compound	symmetry	functional	result
In2TiZnN	P4/mmm	GGA-PBEsol	unit cell volume 86.94 Å³; number of formula units Z 1
wurtzite indium arsenide	-	LAK	unit cell volume (4 atoms) 120.2 Å³